Simulation summary

Task: estimate the r2SCAN+rVV10 result for Ta3SI7 (No. 164).
Answer: net magnetic moment 0.00 μB per atom

Q: What does r2SCAN+rVV10 give for RbTaB6O12 (No. 167)?
A: The net magnetic moment is 0.00 μB per atom.

Q: What does r²SCAN give for hexagonal CsMgCl3 (P63/mmc)?
A: The net magnetic moment is 0.00 μB per atom.

Q: What does r2SCAN+rVV10 give for LiBi(IO3)4 (No. 9)?
A: The net magnetic moment is 0.00 μB per atom.

Task: estimate the r²SCAN result for Y2Rh3GeH2 (R-3m).
Answer: net magnetic moment 0.00 μB per atom

Task: estimate the optB86b-vdW result for Ho(OH)2Cl (P21/m) (remark: 4f moments left out).
Answer: net magnetic moment 0.00 μB per atom

Task: estimate the r2SCAN+rVV10 result for TlSbSe2 (No. 1).
Answer: net magnetic moment 0.00 μB per atom

Q: What does r2SCAN+U give for NaFe3TiO7 (No. 5)?
A: The net magnetic moment is 0.00 μB per atom.

Q: What does r²SCAN give for Li5CuO2S (No. 123)?
A: The net magnetic moment is 0.00 μB per atom.

Q: What does r²SCAN give for ScAlO3 (P63/mmc)?
A: The net magnetic moment is 0.00 μB per atom.

Task: estimate the r²SCAN result for CuGaO2 (Pna21).
Answer: net magnetic moment 0.00 μB per atom

Task: estimate the r²SCAN result for Sc2Ir5Pt (No. 123).
Answer: net magnetic moment 0.00 μB per atom

Task: estimate the r2SCAN+rVV10 result for monoclinic HfO2 (No. 14).
Answer: net magnetic moment 0.00 μB per atom

Task: estimate the GGA-PBE result for PrTaO4 (No. 15) (remark: 4f moments left out).
Answer: net magnetic moment 0.00 μB per atom

Task: estimate the r2SCAN+rVV10 result for SnCl2·H2O (P212121).
Answer: net magnetic moment 0.00 μB per atom

Task: estimate the HSE result for Ba2LuBiO6 (No. 148).
Answer: net magnetic moment 0.00 μB per atom

Q: What does r²SCAN give for LiSb2 (Fm-3m)?
A: The net magnetic moment is 0.00 μB per atom.

Q: What does r²SCAN give for Y3Pt2Ga9 (No. 71)?
A: The net magnetic moment is 0.00 μB per atom.

Q: What does r2SCAN+rVV10 give for NiPtSi2Se2 (Pm)?
A: The net magnetic moment is 0.00 μB per atom.

Task: estimate the GGA-PBE result for K2MnI6 (No. 14).
Answer: net magnetic moment 0.00 μB per atom

Q: What does r2SCAN+D4 give for C4O2N4S2 (No. 58)?
A: The net magnetic moment is 0.00 μB per atom.

Task: estimate the r2SCAN+rVV10 result for ZnSiSbAs (No. 9).
Answer: net magnetic moment 0.00 μB per atom

Q: What does r²SCAN give for Li3Ni2In3 (No. 122)?
A: The net magnetic moment is 0.00 μB per atom.

Task: estimate the r²SCAN result for Ti2NH3 (No. 164).
Answer: net magnetic moment 0.00 μB per atom

Q: What does r2SCAN+rVV10 give for Ba2InSbTe5 (No. 36)?
A: The net magnetic moment is 0.00 μB per atom.

Q: What does r2SCAN+U give for MnSnO4 (No. 113)?
A: The net magnetic moment is 0.00 μB per atom.

Task: estimate the r²SCAN result for MnCrF4 (I41md).
Answer: net magnetic moment 0.17 μB per atom

Q: What does r²SCAN give for Eu2IrPd (No. 225)?
A: The net magnetic moment is 3.29 μB per atom.

Task: estimate the r2SCAN+U result for CoRh2O4 (Fd-3m).
Answer: net magnetic moment 0.00 μB per atom

Q: What does r²SCAN give for ErMgGa3 (No. 63) (remark: 4f moments left out)?
A: The net magnetic moment is 0.00 μB per atom.

Q: What does HSE give for RbSrTaO4 (No. 129)?
A: The net magnetic moment is 0.00 μB per atom.

Q: What does r²SCAN give for NaOsB2O6 (No. 4)?
A: The net magnetic moment is 0.00 μB per atom.